First-principles data

We ran DFT (PBEsol) on Ge2 S8 Si1 Sn1 (#81) and found that its lowest optical phonon at the zone centre (negative if imaginary) is 57.97 cm⁻¹, its mean electronic relative permittivity is 5.987, its long-wavelength refractive index (mean over directions) is 2.447 and its birefringence (extraordinary less ordinary index) is 0.080. When Ag1 Ba1 Ge1 Zn2 (#107) is calculated with PET-MAD-S 1.6 (machine-learned potential), the lowest optical phonon at the zone centre (negative if imaginary) is 65.36 cm⁻¹. When K2SnMg2Te4 (C2/m) (on the lattice of Tl2SnMg2Te4) is calculated with PET-OMat-S (machine-learned potential), the lowest optical phonon at the zone centre (negative if imaginary) is 37.65 cm⁻¹. When Nb1 Pd2 (#139) is calculated with hybrid DFT (HSE06), the lowest optical phonon at the zone centre (negative if imaginary) is 142.5 cm⁻¹. We ran PET-OMat-S (machine-learned potential) on In2 Pd3 (#139) (on the lattice of Pd3Al2) and found that its lowest optical phonon at the zone centre (negative if imaginary) is 123.6 cm⁻¹. When Al4 S2 Se3 (#12) is calculated with DFT (PBEsol), the lowest optical phonon at the zone centre (negative if imaginary) is 96.20 cm⁻¹. When Be3 S3 Se1 Zn1 (#156) is calculated with DFT (PBEsol), the lowest optical phonon at the zone centre (negative if imaginary) is 74.93 cm⁻¹, the mean electronic relative permittivity is 5.743, the long-wavelength refractive index (mean over directions) is 2.396 and the birefringence (extraordinary less ordinary index) is 0.051. When IrTaO4 (I41md) is calculated with DFT (r2SCAN), the lowest optical phonon at the zone centre (negative if imaginary) is 116.4 cm⁻¹. When Ag10 In1 Sn1 (#12) is calculated with DFT (PBEsol), the lowest optical phonon at the zone centre (negative if imaginary) is 55.80 cm⁻¹. When Au8 Co1 Cu1 (#65) is calculated with DFT (r2SCAN) (remark: not the ground state), the lowest optical phonon at the zone centre (negative if imaginary) is 35.98 cm⁻¹. We ran PET-MAD-S 1.6 (machine-learned potential) on V2S3 (R-3c) (at 6 GPa) and found that its lowest optical phonon at the zone centre (negative if imaginary) is 163.2 cm⁻¹. We ran DFT (r2SCAN) on Ag1 F6 Sn1 (#2) and found that its lowest optical phonon at the zone centre (negative if imaginary) is 84.40 cm⁻¹.